InFeCe3S7 [P6_3] by DFT (r2SCAN) → opposite-spin valence band edge below the VBM 0.05 eV, onset of opposite-spin states above the bottom of the conduction band 0.01 eV
In2MgCa [Fm-3m] by DFT (r2SCAN) → unscreened intraband plasma energy 5.24 eV, lowest plasmon energy ħω_pl 11.27 eV, plasmonic quality factor −ε1/ε2 at 633 nm 2.0, solar absorptivity of the opaque material 22 %, T_vis of a 10 nm film 42 %, interband ε2 averaged over 800–2500 nm 43
InMg2CuS4 [I-42m], Vac_Cu (q = 0) defect, copper-rich environment by DFT (r2SCAN) → defect formation enthalpy ΔHf 1.12 eV
Cr2Ca2O7 [C2/m] by r2SCAN+U → upper limit of the phonon spectrum 922 cm^-1, highest zone-centre LO frequency 918 cm^-1, centroid of the phonon DOS 358 cm^-1, TD derived from the average phonon frequency 687 K, largest phonon DOS gap 35 cm^-1, vibrational energy at 0 K 66.6 meV per atom
AuIr2Sc4 [R-3m] by DFT (r2SCAN) → theoretical density 9.388 g/cm³, nearest-neighbor distance averaged over all atoms 2.735 Å, lattice parameter a 4.586 Å, unit cell dimension c 22.17 Å, mean distance d_avg of the 14 nearest atoms from the Au site 3.011 Å
RbV2Br6 [C2/m] by r2SCAN+U+rVV10 → mean atoms-in-molecules (AIM) basin volume for Rb 29.2 Å3, mean atoms-in-molecules (AIM) basin volume for V 11.1 Å3, mean atoms-in-molecules (AIM) basin volume for Br 36.9 Å3
TlAsSe2 [R3m] by DFT (LDA) → lowest zone-center optical phonon frequency (negative if imaginary) 52.65 cm^-1
InPd2O4 [I4_1/a] by DFT (r2SCAN) → perceptual lightness L* 54, CIELAB a* (+ red, − green) 1, CIELAB b* -7, C* value in CIELAB color space 7